Computed values

We ran DFT-r2SCAN on TiAgB (R3m, rhombohedral) and found that its energy above hull is 81 meV/atom, its cohesive energy is 5.10 eV/atom, its states at Fermi level is 0.45 per eV per atom, its unenhanced Sommerfeld coefficient is 3.15 mJ/(mol K²) and its density is 7.02 g/cm³.
We ran DFT-r2SCAN on Ca3Ga4Al7 (C2/m, monoclinic) and found that its energy above hull is 35 meV/atom, its cohesive energy is 3.39 eV/atom, its states at Fermi level is 0.24 per eV per atom, its unenhanced Sommerfeld coefficient is 8.0 mJ/(mol K²) and its density is 3.58 g/cm³.